- Nb4MgO10 [P1]: AMSET without the carriers' screening of phonons (r2SCAN's bands fitted to HSE06's, with spin-orbit coupling) polar optical phonon (POP) fraction of intrinsic hole scattering at 600 K 87 %, best-to-worst-axis S²σ ratio at 600 K from AMSET, at the hole concentration that maximises the best-axis S²σ 9.1, maximum p-type power factor along the best axis at 600 K from AMSET 6.5 μW/(cm K²), electrical conductivity σ computed with AMSET for 10¹⁹ cm⁻³ hole doping at 600 K 2 S/cm, hole mobility at p = 10¹⁹ cm⁻³ and 600 K (AMSET) 1 cm² V⁻¹ s⁻¹
- ZnVP2O7 [P-1]: r2SCAN+U elastic stiffness constant C24 -9.7 GPa, elastic stiffness constant C25 13.7 GPa, elastic stiffness constant C26 8.0 GPa, elastic stiffness constant C34 -8.3 GPa, elastic stiffness constant C35 2.8 GPa, elastic stiffness constant C36 -18.6 GPa
- Ga4LaNa [P-6m2]: r2SCAN CIE 1976 lightness 83, color coordinate a* 2, CIELAB b* (+ yellow, − blue) 0.00, metric chroma C*_ab 2
- AlBiTeO6 [P312]: r2SCAN specific heat at constant volume at 298 K 0.354 J g⁻¹ K⁻¹
- C4H10Cl2N2NiO2 [P21/c]: HSE06 computed VBM–CBM gap 5.15 eV
- ordered MgSnSe1.5Te0.5 [Cm], using the Mg2Pb2Se3Te cell parameters: B1WC computed direct gap E_g,dir 1.312 eV
- ErGdO2Se [P3m1]: r2SCAN (remark: 4f levels left out) E_above_hull 7 meV/atom, density 8.35 g cm⁻³, net magnetic moment excluding Er 4f moments 0.00 μB per formula unit
- MgGeSbAs [Ama2], C2-ordered, unlike-pair fraction 58%: OFR2 (remark: doubtful: it includes the strain energy of another functional's geometry) energy relative to the I212121 ordering 53.99 meV/atom
- V4O5F7 [P1]: r2SCAN+U V 3d electron count per atom (filled states) 2.9, vanadium 3d band centre (filled states only, valence band top at zero) -3.78 eV, O 2p electron count per atom (filled states) 4.6, oxygen 2p band centre (filled states only, valence band top at zero) -3.42 eV, F 2p electron count per atom (filled states) 5.6, fluorine 2p band centre (filled states only, valence band top at zero) -4.88 eV
- LiNpCl6 [C2/m]: r2SCAN+rVV10 d_NN(Np–Cl) 2.50 Å, d_NN(Li–Cl) 2.51 Å
- IrSb3 [Im-3], electrons: HSE06 with spin–orbit coupling highest power factor normalised by the relaxation time at 300 K with a Seebeck coefficient of magnitude no less than 100 microvolts per K 18 ×10¹⁰ W/(m K² s)
- InScBa2S5 [Cmc2_1]: r2SCAN+rVV10 electron effective mass along the a axis 0.36 m0, c-axis electron effective mass 0.66 m0, conduction-band effective mass along b 2.0 m0
- TaFeBa4O8 [Cmmm]: r2SCAN+U modulus of rigidity 52.9 GPa, Young's modulus 137 GPa, Poisson's ratio σ 0.29, density 6.85 g cm⁻³, bulk modulus 111 GPa, universal anisotropic index 0.20
- Al2In3Hf3 [P-62m]: r2SCAN free-carrier plasma frequency 3.35 eV, √⟨v_F²⟩ 4.40 ×10⁵ m/s, interconnect figure of merit ρλ 22.4 ×10⁻¹⁶ Ω m², lowest plasma frequency ω_p 2.10 eV, ω_p,max 4.99 eV, figure of merit ρλ along the optimal transport axis 11.0 ×10⁻¹⁶ Ω m²
- antiperovskite Sc3InC [Pm-3m], holes: HSE06 with spin–orbit coupling S at carrier concentration 1e+18 cm⁻³ and T = 600 K -28 uV/K, S at carrier concentration 1e+19 cm⁻³ and T = 600 K -26 uV/K, S at carrier concentration 1e+20 cm⁻³ and T = 600 K 1 uV/K, S at carrier concentration 1e+21 cm⁻³ and T = 600 K 70 uV/K
- Cu3Ag [C2/m]: r2SCAN imaginary dielectric function ε_2 (interband only) at 0.5 eV 27, imaginary dielectric function ε_2 (interband only) at 0.75 eV 6.6, imaginary dielectric function ε_2 (interband only) at 1 eV 2.5, imaginary dielectric function ε_2 (interband only) at 1.25 eV 1.2, imaginary dielectric function ε_2 (interband only) at 1.5 eV 0.74, imaginary dielectric function ε_2 (interband only) at 2 eV 5.6